First-principles data

formula  space group  system  method  remark  result
BaAlUO5  C2/c  -  r2SCAN+U shifted to the HSE06 gap  -  optical absorption edge at 1 μm⁻¹ (direct transitions only) 5.27 eV; computed absorption onset relative to the band gap 1.30 eV; optical absorption edge at 10 μm⁻¹ (direct transitions only) 5.51 eV; coefficient of direct absorption for 589 nm light 0.00 per μm; ideal solar cell efficiency for a 0.5 μm thick absorber with direct absorption only 0.0 %
SrNiF4  Cmcm  using the SrHgF4 cell parameters  PBEsol  -  maximum atom-resolved spin moment 1.728 Bohr magnetons
Sc6Rh7Ga16  Fm-3m  -  r2SCAN  -  compression modulus 130 GPa
D022 NbAl3  I4/mmm  -  WC  -  DOS near EF (about ±0.2 eV) 0.167 states/eV per atom; Fermi-surface average of vF 2.959 10⁵ m/s; energy difference ΔE with respect to the Pm-3m phase -163.7 meV atom⁻¹
orthoferrite TbFeO3  -  -  PBE0  4f levels left out  computed bandgap 4.39 eV
Ag2Al2TeS3  C2  Ag vacancy  r2SCAN with HSE06 band edges  further charges may be stable  N_unpaired (q = 0) 1; N_unpaired (q = -1) 0.00
wurtz-stannite Ag2CdSnS4  -  -  r2SCAN with spin–orbit coupling  The undoped crystal's own electrons and holes change the coefficient by 10 μV/K or more up to 10¹⁹ per cm³ at 900 K, and the second set's often at heavier doping and lower temperature too. Those values hang on the gap, and on giving electrons and holes the same relaxation time. r2SCAN usually makes a gap too narrow. HSE06 gives these bands a gap of 1.41 eV  intrinsic Seebeck coefficient at 600 K with DOS scattering -623 μV K⁻¹; intrinsic Seebeck coefficient at 900 K with DOS scattering -408 μV K⁻¹
R-niobium pentoxide  -  Nb monovacancy (V(Nb))  r2SCAN with HSE06 band edges  -  ZPL position for electron capture by a center of charge 0 2.18 eV
Sc5Ge2Bi2  Cmce  -  r2SCAN  -  C44 34.4 GPa; C55 51.3 GPa; C66 33.7 GPa
AgInSbS4  Imma  -  r2SCAN  has imaginary modes  min. phonon freq. (imag. as negative) -155 cm-1; high-frequency edge of the phonon DOS 332 cm-1
Pt4NbW3  I4/mmm  -  HSE12  -  lowest q = 0 optical phonon frequency ν_opt (minus sign if imaginary) 64.65 cm-1
(001) protactinium pentachloride surface  C2/c  top layer Cl, then Cl and PaCl, from the bulk band edges  r2SCAN+rVV10  -  surface electron affinity 6.10 eV